Simulation summary

## Fe₆Ga₂Al(010) surface in C2/m, No. 12
r2SCAN results
Ead of O using r²SCAN: -0.45 eV

## Sm₂Co₁₅Ga₂(112̄0) surface in R3̄m, No. 166, slab: large
r2SCAN results
Ead of O using r²SCAN: -2.449 eV

## Ag₂Ta₆N₅(0001) surface in P3̄m1, No. 164, slab: large
r2SCAN results
Ead of O using r²SCAN: 1.47 eV